First-principles data

CsRb$_{2}$Ag$_{3}$Sb$_{2}$ (R$\bar{3}$m) by r²SCAN+rVV10 → total magnetic moment 0.00 μB/formula unit
Tl-2201 (Tl-2201) (I4/mmm) by r²SCAN+U → total magnetic moment 0.00 μB/formula unit
RbIr2Sb2 (I4/mmm) by DFT-r2SCAN → total magnetic moment 0.00 μB/formula unit
ZrVSi (I4/mmm) by DFT-r2SCAN → total magnetic moment 0.00 μB/formula unit